Computed values

CeCrB<sub>4</sub> [Pbam] was studied in r²SCAN, where its elastic stiffness C11 equals 474 GPa, its elastic stiffness C12 equals 41.8 GPa, its elastic stiffness C13 equals 99.5 GPa, its elastic stiffness C22 equals 484 GPa, its elastic stiffness C23 equals 98.2 GPa and its elastic stiffness C33 equals 350 GPa.
Within r²SCAN, ZrCo3B2 [R-3m] is found to have an elastic stiffness C11 of 509 GPa, an elastic stiffness C12 of 146 GPa, an elastic stiffness C13 of 144 GPa, an elastic stiffness C33 of 471 GPa, an elastic stiffness C44 of 122 GPa and an elastic stiffness C14 of -10.5 GPa.
C<sub>10</sub>H<sub>22</sub>O<sub>4</sub> [P2<sub>1</sub>/c] was studied in r²SCAN+rVV10, where its elastic stiffness C46 equals -0.6 GPa.
CrMnRhZn [F-43m] was studied in r²SCAN, where its elastic stiffness C11 equals 175 GPa, its elastic stiffness C12 equals 120 GPa and its elastic stiffness C44 equals 104 GPa.
Within r²SCAN+rVV10 and r²SCAN, wurtz-kesterite Ag<sub>2</sub>CdSnS<sub>4</sub> is found to have an elastic stiffness C44 of 10.9 GPa, an elastic stiffness C55 of 11.5 GPa, an elastic stiffness C66 of 10.4 GPa, an elastic stiffness C15 of -0.6 GPa, an elastic stiffness C25 of -0.4 GPa and an elastic stiffness C35 of -0.5 GPa.
Cr<sub>4</sub>O<sub>3</sub>F<sub>9</sub> [P1] was studied in r²SCAN+U, where its elastic stiffness C24 equals 15.6 GPa, its elastic stiffness C25 equals 1.1 GPa, its elastic stiffness C26 equals 3.3 GPa, its elastic stiffness C34 equals -10.3 GPa, its elastic stiffness C35 equals -7.5 GPa and its elastic stiffness C36 equals 4.8 GPa.
Within r²SCAN, SrGe<sub>3</sub>S<sub>4</sub> [Pm] is found to have an elastic stiffness C44 of 31.8 GPa, an elastic stiffness C55 of 20.5 GPa, an elastic stiffness C66 of 41.3 GPa, an elastic stiffness C15 of 6.2 GPa, an elastic stiffness C25 of -2.5 GPa and an elastic stiffness C35 of 3.1 GPa.
potassium hexachlorocadmate [R-3c] was studied in r²SCAN+rVV10, where its elastic stiffness C11 equals 34.6 GPa, its elastic stiffness C12 equals 14.9 GPa, its elastic stiffness C13 equals 13.1 GPa, its elastic stiffness C33 equals 42.7 GPa, its elastic stiffness C44 equals 13.6 GPa and its elastic stiffness C14 equals 0.6 GPa.
ordered Hf<sub>0.2</sub>Zr<sub>0.8</sub>N [I4/m] was studied in r²SCAN, where its elastic stiffness C11 equals 522 GPa, its elastic stiffness C12 equals 155 GPa, its elastic stiffness C13 equals 120 GPa, its elastic stiffness C33 equals 568 GPa, its elastic stiffness C44 equals 126 GPa and its elastic stiffness C66 equals 155 GPa.
Within r²SCAN, ordered MgHf<sub>0.5</sub>Zr<sub>0.5</sub>N<sub>2</sub> [P2/m] is found to have an elastic stiffness C46 of -51.3 GPa.
Within r²SCAN, Zr<sub>2</sub>Cr<sub>4</sub>Al<sub>3</sub>C<sub>3</sub> [C2/c] is found to have an elastic stiffness C46 of 1.3 GPa.
La<sub>3</sub>SeS<sub>2</sub> [P-3m1] was studied in r²SCAN+rVV10, where its elastic stiffness C11 equals 135 GPa, its elastic stiffness C12 equals 46.8 GPa, its elastic stiffness C13 equals 68.5 GPa, its elastic stiffness C33 equals 112 GPa, its elastic stiffness C44 equals 67.0 GPa and its elastic stiffness C14 equals 32.4 GPa.
Within r²SCAN, Ba<sub>5</sub>Sr<sub>7</sub> [C2/m] is found to have an elastic stiffness C11 of 13.0 GPa, an elastic stiffness C12 of 8.5 GPa, an elastic stiffness C13 of 8.4 GPa, an elastic stiffness C22 of 22.1 GPa, an elastic stiffness C23 of -0.3 GPa and an elastic stiffness C33 of 22.0 GPa.
Within r²SCAN, Ag2CuGeSe4 [I-4] is found to have an elastic stiffness C16 of -0.9 GPa.
Within r²SCAN, Pd<sub>2</sub>HfF<sub>8</sub> [C2/m] is found to have an elastic stiffness C46 of 1.3 GPa.
Within r²SCAN+rVV10, Y<sub>4</sub>BiSb<sub>2</sub>Se [P2/m] is found to have an elastic stiffness C44 of 58.0 GPa, an elastic stiffness C55 of 57.9 GPa, an elastic stiffness C66 of 43.3 GPa, an elastic stiffness C15 of -20.0 GPa, an elastic stiffness C25 of 19.7 GPa and an elastic stiffness C35 of 0.3 GPa.
Fe<sub>2</sub>RhPt [Cmmm] was studied in r²SCAN, where its elastic stiffness C11 equals 368 GPa, its elastic stiffness C12 equals 185 GPa, its elastic stiffness C13 equals 80.7 GPa, its elastic stiffness C22 equals 299 GPa, its elastic stiffness C23 equals 193 GPa and its elastic stiffness C33 equals 360 GPa.
Within r²SCAN, Ca<sub>2</sub>IrC<sub>2</sub> [P-3m1] is found to have an elastic stiffness C11 of 103 GPa, an elastic stiffness C12 of 46.9 GPa, an elastic stiffness C13 of 27.6 GPa, an elastic stiffness C33 of 463 GPa, an elastic stiffness C44 of 10.7 GPa and an elastic stiffness C14 of -8.1 GPa.
Rh<sub>3</sub>Te<sub>2</sub> [Cmcm] was studied in r²SCAN, where its elastic stiffness C44 equals 66.1 GPa, its elastic stiffness C55 equals 63.2 GPa and its elastic stiffness C66 equals 51.5 GPa.
Within r²SCAN+rVV10, La<sub>2</sub>SnN [Cccm] is found to have an elastic stiffness C11 of 41.2 GPa, an elastic stiffness C12 of 40.9 GPa, an elastic stiffness C13 of 17.7 GPa, an elastic stiffness C22 of 75.8 GPa, an elastic stiffness C23 of 24.3 GPa and an elastic stiffness C33 of 99.5 GPa.
Within r²SCAN, Ca [Im-3m] (remark: elastically unstable) is found to have an elastic stiffness C11 of 15.7 GPa, an elastic stiffness C12 of 18.1 GPa and an elastic stiffness C44 of 10.6 GPa.
Within r²SCAN+rVV10, La<sub>2</sub>PdSb<sub>2</sub> [P6<sub>3</sub>mc] is found to have an elastic stiffness C11 of 126 GPa, an elastic stiffness C12 of 71.2 GPa, an elastic stiffness C13 of 47.6 GPa, an elastic stiffness C33 of 90.2 GPa and an elastic stiffness C44 of 43.0 GPa.
Y4SiAsSe2 [P2/m] was studied in r²SCAN, where its elastic stiffness C11 equals 143 GPa, its elastic stiffness C12 equals 39.0 GPa, its elastic stiffness C13 equals 48.9 GPa, its elastic stiffness C22 equals 143 GPa, its elastic stiffness C23 equals 49.8 GPa and its elastic stiffness C33 equals 127 GPa.
Within r²SCAN+rVV10, KBaTaS<sub>4</sub> [P2<sub>1</sub>/m] is found to have an elastic stiffness C44 of 7.1 GPa, an elastic stiffness C55 of 13.5 GPa, an elastic stiffness C66 of 6.2 GPa, an elastic stiffness C15 of -9.9 GPa, an elastic stiffness C25 of -0.8 GPa and an elastic stiffness C35 of 0.0 GPa.
Tb(SO4)(OH) [P21/c] was studied in r²SCAN, where its elastic stiffness C46 equals -7.1 GPa.
CaLa<sub>3</sub>In<sub>12</sub> [P4/mmm] was studied in r²SCAN, where its elastic stiffness C11 equals 83.3 GPa, its elastic stiffness C12 equals 35.7 GPa, its elastic stiffness C13 equals 35.2 GPa, its elastic stiffness C33 equals 81.5 GPa, its elastic stiffness C44 equals 32.2 GPa and its elastic stiffness C66 equals 29.7 GPa.
Within r²SCAN, Ni4As3SeS4 [R3] is found to have an elastic stiffness C11 of 179 GPa, an elastic stiffness C12 of 59.7 GPa, an elastic stiffness C13 of 61.7 GPa, an elastic stiffness C33 of 173 GPa, an elastic stiffness C44 of 65.5 GPa and an elastic stiffness C14 of 1.2 GPa.
Sb4O5F2 [P21/c] was studied in r²SCAN+rVV10, where its elastic stiffness C11 equals 20.8 GPa, its elastic stiffness C12 equals 7.0 GPa, its elastic stiffness C13 equals 18.8 GPa, its elastic stiffness C22 equals 50.6 GPa, its elastic stiffness C23 equals 25.2 GPa and its elastic stiffness C33 equals 109 GPa.
Within r²SCAN, CaY<sub>2</sub>Ge<sub>2</sub> [P4/mbm] is found to have an elastic stiffness C11 of 122 GPa, an elastic stiffness C12 of 51.0 GPa, an elastic stiffness C13 of 33.8 GPa, an elastic stiffness C33 of 126 GPa, an elastic stiffness C44 of 57.2 GPa and an elastic stiffness C66 of 56.5 GPa.
CaFe2Ga9 [P6/mmm] was studied in r²SCAN, where its elastic stiffness C11 equals 157 GPa, its elastic stiffness C12 equals 70.6 GPa, its elastic stiffness C13 equals 49.0 GPa, its elastic stiffness C33 equals 106 GPa and its elastic stiffness C44 equals 58.5 GPa.
Y<sub>3</sub>AsTe<sub>2</sub> [Immm] was studied in r²SCAN+rVV10, where its elastic stiffness C44 equals 27.6 GPa, its elastic stiffness C55 equals 72.1 GPa and its elastic stiffness C66 equals 25.5 GPa.
Within r²SCAN, Hf5Ti [P-62m] is found to have an elastic stiffness C11 of 186 GPa, an elastic stiffness C12 of 76.0 GPa, an elastic stiffness C13 of 68.3 GPa, an elastic stiffness C33 of 197 GPa and an elastic stiffness C44 of 58.5 GPa.